{"formula": "C4Ta3Ti (100) surface", "sg": "Pm-3m", "xc": "r²SCAN", "remark": "on the TiTaC2 side of (100), O next to Ta, H to C", "energy of H2O's fragments side by side in r2SCAN [eV]": -0.83}
{"formula": "B3LuPt (010) surface", "sg": "Cmcm", "xc": "r²SCAN", "remark": "on (010), O next to B, H to Pt", "energy of H2O's fragments side by side in r2SCAN [eV]": -0.99}